DFT results

Calculations on monoclinic Th5P6 (No. 12) with r²SCAN yield a magnetic moment per formula unit of 0.00 μB.

With r²SCAN, we obtain for rhombohedral Mg2ScCr3S8 (No. 166) (remark: the magnetic order is undecided) a net moment per formula unit of 9.00 μB.